DFT results

Within r²SCAN+SOC, Ti3Ru in Fm-3m, cubic (remark: other calculations of this phase find no net moment) is found to have a net magnetic moment of 2.87 μB/formula unit.